{"formula": "Ru4PtGa5", "sg": "P4/mmm", "xc": "r²SCAN", "unscreened free-carrier plasma energy ħω_p [eV]": 5.75, "minimum Drude plasma frequency over polarization directions [eV]": 4.35, "lowest plasmon energy [eV]": 19.58, "solar absorptivity of the opaque material [%]": 41, "luminous transmittance T_lum for a 10 nm thin film [%]": 36, "energy width ΔE of the hyperbolic window [eV]": 0.00}
{"formula": "Ba₂Ag₄Zn₃Al", "sg": "P4̄m2, no. 115", "xc": "r²SCAN", "unscreened free-carrier plasma energy ħω_p [eV]": 3.97, "minimum Drude plasma frequency over polarization directions [eV]": 3.37, "lowest plasmon energy [eV]": 8.45, "plasmonic FOM (−Re ε/Im ε) at 633 nm": 0.77, "solar absorptivity of the opaque material [%]": 28, "luminous transmittance T_lum for a 10 nm thin film [%]": 30}
{"formula": "Mo₂FePt", "sg": "P4/mmm, no. 123", "xc": "r²SCAN", "unscreened free-carrier plasma energy ħω_p [eV]": 5.32, "minimum Drude plasma frequency over polarization directions [eV]": 4.64, "plasmonic FOM (−Re ε/Im ε) at 633 nm": 0.08, "solar absorptivity of the opaque material [%]": 34, "luminous transmittance T_lum for a 10 nm thin film [%]": 11, "energy width ΔE of the hyperbolic window [eV]": 0.00}
{"formula": "Ti5Ru4Rh", "sg": "P4/mmm", "xc": "r²SCAN", "unscreened free-carrier plasma energy ħω_p [eV]": 3.90, "minimum Drude plasma frequency over polarization directions [eV]": 3.38, "lowest plasmon energy [eV]": 10.83, "solar absorptivity of the opaque material [%]": 44, "luminous transmittance T_lum for a 10 nm thin film [%]": 13, "energy width ΔE of the hyperbolic window [eV]": 0.00}